Within PBEsol, hexagonal KSn₂AsBr₂ (P-6m2) is found to have a volume of the unit cell (6 atoms) of 180.6 Å³.
monoclinic InGaNSb (Cm) was studied in rVV10, where its unit cell volume equals 346.1 Å³ and its number of formula units Z equals 4.
Within r²SCAN+rVV10, monoclinic SrCdSCl<sub>2</sub> (P2/m) is found to have a cell volume V (Z = 2) of 258.5 Å³.
cubic ordered Mg<sub>0.25</sub>Hg<sub>0.75</sub>S (P-43m) was studied in LDA, where its unit cell volume equals 193.1 Å³, its number of atoms in the cell equals 8 and its volume per atom equals 24.14 Å³.
Within r²SCAN+rVV10, monoclinic TiNbCl<sub>8</sub> (C2) is found to have a conventional cell volume of 484.4 Å³ and a number of formula units Z of 2.
Within r2SCAN, monoclinic Gd<sub>5</sub>Ru<sub>2</sub>O<sub>12</sub> (C2/m) is found to have a volume of the conventional unit cell of 516.4 Å³ and a number of formula units Z of 2.
Within HSE06, MgAg2SiTe3S (P1) is found to have a unit cell volume (Z = 1) of 229.7 Å³.
Within HSE06+D3, tetragonal Ga<sub>2</sub>PbTe (I-42d) is found to have a unit-cell volume of 479.7 Å³, a number of formula units Z of 4 and a volume per atom of 29.98 Å³.